First-principles data

formula; space group; case; functional; remark; result
SrGe3Se4; Pm; -; r2SCAN+rVV10 and r2SCAN; -; elastic constant (C46) 1.1 GPa
Mn3Al9Sn; P6_3/mmc; -; DFT-r2SCAN; -; bulk modulus 92 GPa
Cu6Al; R-3m; -; HISS; -; density of states within about 0.2 eV of the Fermi level 0.218 states/eV per atom
CrP2/AlGaN2(0001); -; -; DFT-r2SCAN; -; interface energy 1.81 J/m²
Cr3Ge; Pm-3n; -; MS-B86bl; -; density of states within about 0.2 eV of the Fermi level 0.726 states/eV per atom
Cu5O2(SeO3)2Cl2; P2_1/c; -; DFT-r2SCAN; -; "electron density of states mass 12 m_e; effective density of conduction states at 300 K 9.9e+20 per cm³; distance to the next conduction band of its spin 0.00 eV; hole mass 9.2 m_e; hole density of states mass 8.0 m_e; effective density of valence states at 300 K 5.7e+20 per cm³"
rhombohedral yttrium oxyfluoride; -; N_O defect; DFT-HSE06; -; emission width at 300 K (electron capture at charge 0) 0.72 eV
GeSi2O6; C2/c; N_O defect, 8f site at (0.11, 0.3, 0.15), most favorable growth conditions for the defect; r2SCAN with HSE06 band edges; further charges may be stable; formation energy with Fermi level in mid gap 3.12 eV